Simulation summary

Within r²SCAN, Rh2AgGa2 [P4/mbm] is found to have a volume-normalized absorption cross section of a small nanosphere in water (400–700 nm) of 24 μm²/μm³ and a volume-normalized absorption cross section of a small nanosphere in water (700–1350 nm) of 5.8 μm²/μm³.